DFT results

A-La2O3 / TM / cell volume V (5 atoms): 81.21 Å³
hexagonal BaVS3 (P63/mmc) / DFT-PBE / cell volume V (10 atoms): 223.7 Å³
Hg4Te3Se (Pmn21) / r2SCAN+rVV10 / cell volume V: 532.2 Å³ / number of formula units Z: 2 / volume per atom: 33.26 Å³
Ti2Ge (P4/nmm) / DFT-r2SCAN / cell volume V: 97.45 Å³ / number of atoms in the cell: 6
zinc-blende CdTe (F-43m) / PBE+D3(BJ) / cell volume V (8 atoms): 277.0 Å³ / volume per atom: 34.62 Å³
CoCu (Pm-3m) / DFT-PBEsol / cell volume V: 21.73 Å³ / number of atoms in the cell: 2
Ni4Cu5Sn3 (P3m1) / DFT-PBEsol / cell volume V: 157.7 Å³ / number of atoms in the cell: 12 / volume per atom: 13.14 Å³
Sc3ZrCu2 (P4/mmm) / DFT-HSE06 / cell volume V (Z = 1): 117.5 Å³
L12 TiIr3 (Pm-3m) / DFT-r2SCAN / cell volume V: 57.12 Å³ / number of atoms in the cell: 4
α-Al2O3 (R-3c) / DFT-r2SCAN / cell volume V (hexagonal axes): 254.4 Å³ / number of formula units Z: 6 / volume per atom: 8.480 Å³
TiOBr (Pmmn) / optB88-vdW / cell volume V (6 atoms): 108.8 Å³
K2BaPu2O7 (I4/mmm) / r2SCAN+U / cell volume V: 413.0 Å³ / number of atoms in the cell: 24
La2IrGa10 (I4/mmm) / DFT-r2SCAN / cell volume V (Z = 2): 506.7 Å³
PrAlH6 (R-3m) / DFT-r2SCAN / cell volume V (hexagonal axes, Z = 3): 218.4 Å³
ScTaO4 (Cmmm) / DFT-PBE / cell volume V (Z = 2): 144.2 Å³
Mn2Pt3Si2 (Pbam) / DFT-PBE / cell volume V: 212.2 Å³ / number of atoms in the cell: 14 / volume per atom: 15.16 Å³
InGaAl2N3As (Pm) / DFT-r2SCAN / cell volume V: 114.4 Å³ / number of atoms in the cell: 8
SrCrF4 (I4/mcm) / DFT-r2SCAN / cell volume V: 351.6 Å³ / number of atoms in the cell: 24 / volume per atom: 14.65 Å³
RhSn2 (I4/mcm) / optB88-vdW / cell volume V: 244.0 Å³ / number of atoms in the cell: 12
ZrTi2VSi8 (Pmm2) / rSCAN / cell volume V (Z = 1): 173.9 Å³
Ce3SbN (P63/mmc) / DFT-r2SCAN / cell volume V: 240.6 Å³ / number of formula units Z: 2
GeSiO4 (P-6m2) / SevenNet-0 (machine-learned potential) / cell volume V: 229.7 Å³ / number of formula units Z: 2
W2MoCrN4 (P3m1) / PET-OMat-S (machine-learned potential) / cell volume V (Z = 2): 157.1 Å³
Po (P3221) / DFT-r2SCAN / cell volume V: 116.3 Å³ / number of atoms in the cell: 3